Computed values

## PbTi2O5 in Pmmn, electrons
HSE06 + spin-orbit coupling results
(S²σ/τ)_max at T = 300 K: 11 ×10¹⁰ W/(m K² s)
(S²σ/τ)_max at T = 600 K: 21 ×10¹⁰ W/(m K² s)
(S²σ/τ)_max at T = 900 K: 28 ×10¹⁰ W/(m K² s)

## rhombohedral ZnNdPO in R-3m, free carriers (electrons)
r2SCAN + spin-orbit coupling results
peak thermoelectric power factor per relaxation time at 300 K for a thermopower magnitude of 100 μV/K or more: 17 ×10¹⁰ W/(m K² s)

## half-Heusler NbRuSb in F-43m, electrons
HSE06 + spin-orbit coupling results
peak thermoelectric power factor per relaxation time at 300 K for a thermopower magnitude of 100 μV/K or more: 7.1 ×10¹⁰ W/(m K² s)
peak thermoelectric power factor per relaxation time at 600 K for a thermopower magnitude of 100 μV/K or more: 20 ×10¹⁰ W/(m K² s)

## tetragonal Ag₂SrGe₂ in I4/mmm, holes
r2SCAN + spin-orbit coupling results
remark: The undoped crystal's own electrons and holes change the coefficient by 10 μV/K or more up to 10²⁰ per cm³ at 300 K, up to 10²¹ at 600 K and up to 10²¹ at 900 K, and the second set's often at heavier doping and lower temperature too. Those values hang on the overlap, and on giving electrons and holes the same relaxation time. r2SCAN can close a real gap
(S²σ/τ)_max at T = 300 K: 0.23 ×10¹⁰ W/(m K² s)
(S²σ/τ)_max at T = 600 K: 0.79 ×10¹⁰ W/(m K² s)
(S²σ/τ)_max at T = 900 K: 1.5 ×10¹⁰ W/(m K² s)

## monoclinic B₂S₂O₉ in C2, holes
HSE06 + spin-orbit coupling results
(S²σ/τ)_max at T = 300 K: 12 ×10¹⁰ W/(m K² s)
(S²σ/τ)_max at T = 600 K: 19 ×10¹⁰ W/(m K² s)
(S²σ/τ)_max at T = 900 K: 18 ×10¹⁰ W/(m K² s)

## rhombohedral Ta₂Ba₃O₈ in R-3m, holes
HSE06 + spin-orbit coupling results
(S²σ/τ)_max at T = 300 K: 20 ×10¹⁰ W/(m K² s)
(S²σ/τ)_max at T = 600 K: 22 ×10¹⁰ W/(m K² s)
(S²σ/τ)_max at T = 900 K: 20 ×10¹⁰ W/(m K² s)

## NH4BePO4 in Pna21, holes
r2SCAN + spin-orbit coupling results
(S²σ/τ)_max at T = 300 K: 9.5 ×10¹⁰ W/(m K² s)
(S²σ/τ)_max at T = 600 K: 14 ×10¹⁰ W/(m K² s)
(S²σ/τ)_max at T = 900 K: 15 ×10¹⁰ W/(m K² s)

## S4I2O15 in P1, electrons
HSE06 + spin-orbit coupling results
(S²σ/τ)_max at T = 300 K: 22 ×10¹⁰ W/(m K² s)
(S²σ/τ)_max at T = 600 K: 29 ×10¹⁰ W/(m K² s)
(S²σ/τ)_max at T = 900 K: 33 ×10¹⁰ W/(m K² s)

## orthorhombic InBa₂AsS₅ in Cmc2₁, free carriers (electrons)
HSE06 + spin-orbit coupling results
(S²σ/τ)_max at T = 300 K: 12 ×10¹⁰ W/(m K² s)
(S²σ/τ)_max at T = 600 K: 23 ×10¹⁰ W/(m K² s)
(S²σ/τ)_max at T = 900 K: 30 ×10¹⁰ W/(m K² s)

## Cd3BeS4 in I-42m, holes
HSE06 + spin-orbit coupling results
peak thermoelectric power factor per relaxation time at 300 K for a thermopower magnitude of 100 μV/K or more: 16 ×10¹⁰ W/(m K² s)

## monoclinic HgCu₂SiTe₂Se₂ in C2, holes
r2SCAN + spin-orbit coupling results
remark: The undoped crystal's own electrons and holes change the coefficient by 10 μV/K or more up to 10¹⁹ per cm³ at 600 K and up to 10²⁰ at 900 K, and the second set's often at heavier doping and lower temperature too. Those values, of which some even have their sign reversed, hang on the gap, and on giving electrons and holes the same relaxation time. r2SCAN usually makes a gap too narrow. HSE06 gives these bands a gap of 0.76 eV
(S²σ/τ)_max at T = 300 K: 8.7 ×10¹⁰ W/(m K² s)
(S²σ/τ)_max at T = 600 K: 30 ×10¹⁰ W/(m K² s)
(S²σ/τ)_max at T = 900 K: 52 ×10¹⁰ W/(m K² s)

## La2AgP2O in C2/m, electrons
r2SCAN + spin-orbit coupling results
remark: The undoped crystal's own electrons and holes change the coefficient by 10 μV/K or more up to 10¹⁹ per cm³ at 600 K and up to 10²⁰ at 900 K, and the second set's often at heavier doping and lower temperature too. Those values, of which some even have their sign reversed, hang on the gap, and on giving electrons and holes the same relaxation time. r2SCAN usually makes a gap too narrow. HSE06 gives these bands a gap of 0.57 eV
(S²σ/τ)_max at T = 300 K: 7.0 ×10¹⁰ W/(m K² s)
(S²σ/τ)_max at T = 600 K: 15 ×10¹⁰ W/(m K² s)
(S²σ/τ)_max at T = 900 K: 21 ×10¹⁰ W/(m K² s)

## orthorhombic GaNaK₂P₂ in Ibam, free carriers (electrons)
r2SCAN + spin-orbit coupling results
peak thermoelectric power factor per relaxation time at 300 K for a thermopower magnitude of 100 μV/K or more: 20 ×10¹⁰ W/(m K² s)

## NaNbS2 in P63/mmc, holes
r2SCAN + spin-orbit coupling results
remark: The undoped crystal's own electrons and holes change the coefficient by 10 μV/K or more up to 10¹⁹ per cm³ at 900 K, and the second set's often at heavier doping and lower temperature too. Those values hang on the gap, and on giving electrons and holes the same relaxation time. r2SCAN usually makes a gap too narrow. HSE06 gives these bands a gap of 1.12 eV
(S²σ/τ)_max at T = 600 K: 20 ×10¹⁰ W/(m K² s)
(S²σ/τ)_max at T = 900 K: 36 ×10¹⁰ W/(m K² s)

## rhombohedral InMg₂SbO₆ in R3, free carriers (electrons)
r2SCAN + spin-orbit coupling results
(S²σ/τ)_max at T = 300 K: 2.4 ×10¹⁰ W/(m K² s)
(S²σ/τ)_max at T = 600 K: 6.5 ×10¹⁰ W/(m K² s)
(S²σ/τ)_max at T = 900 K: 12 ×10¹⁰ W/(m K² s)

## BaMg2Se3 in Immm, holes
HSE06 + spin-orbit coupling results
(S²σ/τ)_max at T = 300 K: 14 ×10¹⁰ W/(m K² s)
(S²σ/τ)_max at T = 600 K: 36 ×10¹⁰ W/(m K² s)
(S²σ/τ)_max at T = 900 K: 57 ×10¹⁰ W/(m K² s)